Computed values

PBEsol+DMFT gives Ta6FeAlGa (P-6, no. 174) an electronic specific-heat coefficient γ of 12.672 mJ/(mol K²).
PBEsol+DMFT predicts that NbNi4P2 (P42/mnm, no. 136) has an electronic specific-heat coefficient γ of 13.230 mJ/(mol K²).
PBEsol+DMFT predicts that NiAlH6 (R-3, no. 148) has an electronic specific-heat coefficient γ of 2.640 mJ/(mol K²).
PBEsol+DMFT gives CoAl4 (I4/mmm, no. 139) ([110]–[001] shear strain: +3.38%) an electronic specific-heat coefficient γ of 5.910 mJ/(mol K²).
PBEsol+DMFT predicts that NbAu (P21/m, no. 11) has an electronic specific-heat coefficient γ of 4.914 mJ/(mol K²).
PBEsol+DMFT gives InCo2AsP (Fmm2, no. 42) an electronic specific-heat coefficient γ of 8.470 mJ/(mol K²).
PBEsol+DMFT predicts that NaVO2 (P2/c, no. 13) has an electronic specific-heat coefficient γ of 21.764 mJ/(mol K²).
PBEsol+DMFT predicts that La2PdZnSb2O2 (P-4m2, no. 115) (in the unit cell of La2PdZnAs2O2) has an electronic specific-heat coefficient γ of 7.864 mJ/(mol K²).
PBEsol+DMFT predicts that Nb2W5 (R-3m, no. 166) has an electronic specific-heat coefficient γ of 7.168 mJ/(mol K²).
PBEsol+DMFT gives Ca2RuIrGaSi (Pmm2, no. 25) an electronic specific-heat coefficient γ of 3.792 mJ/(mol K²).
PBEsol+DMFT gives the (100) surface of W4Mo (I4/m) (10.6 Å film) an electronic specific-heat coefficient γ of 8.160 mJ/(mol K²).
PBEsol+DMFT predicts that VAu2 (P6/mmm, no. 191) (remark: not the ground state) has an electronic specific-heat coefficient γ of 16.446 mJ/(mol K²).
PBEsol+DMFT predicts that C15 HfMo2 has an electronic specific-heat coefficient γ of 3.759 mJ/(mol K²).
PBEsol+DMFT predicts that Ti2ZnAl3 (P2/m, no. 10) has an electronic specific-heat coefficient γ of 8.676 mJ/(mol K²).
PBEsol+DMFT predicts that YNi3Si2 (P6/mmm, no. 191) has an electronic specific-heat coefficient γ of 11.772 mJ/(mol K²).
PBEsol+DMFT predicts that Sc2NiZn3 (R-3m, no. 166) has an electronic specific-heat coefficient γ of 9.630 mJ/(mol K²).
PBEsol+DMFT gives Ni2Cu (P2/m, no. 10) an electronic specific-heat coefficient γ of 31.89 mJ/(mol K²).
PBEsol+DMFT gives ZrPd2Cd (Fm-3m, no. 225) (in the unit cell of ZrPd2In) an electronic specific-heat coefficient γ of 6.504 mJ/(mol K²).
PBEsol+DMFT gives VPt5 (P4/mmm) an electronic specific-heat coefficient γ of 21.180 mJ/(mol K²).
PBEsol+DMFT predicts that a (1 1 0)-oriented surface of Ta3V (Fm-3m, no. 225) (d_slab = 6.8 Å) has an electronic specific-heat coefficient γ of 14.744 mJ/(mol K²).
PBEsol+DMFT predicts that WFe5 (P-62m, no. 189) (in the unit cell of WNi5) has an electronic specific-heat coefficient γ of 30.066 mJ/(mol K²).
PBEsol+DMFT predicts that Ti2GaC MAX phase has an electronic specific-heat coefficient γ of 3.632 mJ/(mol K²).
PBEsol+DMFT predicts that Ta3W2Ru (P4/mmm, no. 123) has an electronic specific-heat coefficient γ of 7.458 mJ/(mol K²).
PBEsol+DMFT predicts that Ti3Ni (Pm-3n) has an electronic specific-heat coefficient γ of 21.204 mJ/(mol K²).
PBEsol+DMFT gives TiCuAl (Imma, no. 74) an electronic specific-heat coefficient γ of 16.212 mJ/(mol K²).
PBEsol+DMFT predicts that CoPt2Al4 (R-3m, no. 166) ((0001) biaxial strain, ε = -1.2%) has an electronic specific-heat coefficient γ of 2.667 mJ/(mol K²).
PBEsol+DMFT predicts that La2RuGe (Amm2) has an electronic specific-heat coefficient γ of 4.844 mJ/(mol K²).
PBEsol+DMFT gives BaPdP (P-6m2, no. 187) an electronic specific-heat coefficient γ of 2.766 mJ/(mol K²).
PBEsol+DMFT predicts that MoVS2Se2 (P3m1, no. 156) (P = 1 GPa) has an electronic specific-heat coefficient γ of 13.614 mJ/(mol K²).
PBEsol+DMFT predicts that Y2FePt3Si4 (P-4m2, no. 115) has an electronic specific-heat coefficient γ of 12.43 mJ/(mol K²).
PBEsol+DMFT predicts that B2 VRu has an electronic specific-heat coefficient γ of 10.048 mJ/(mol K²).
PBEsol+DMFT gives Ti2WSi6 (C222, no. 21) an electronic specific-heat coefficient γ of 6.156 mJ/(mol K²).